Simulation summary

r2SCAN gives InPd [R-3m] a mean linear thermal expansivity at 300 K of 19.08 ppm/°C, an average Grüneisen parameter at 300 K of 3.294, a heat capacity Cp at 300 K of 51.94 J/(mol K) and a S(298.15 K) of 90.40 J/(mol K).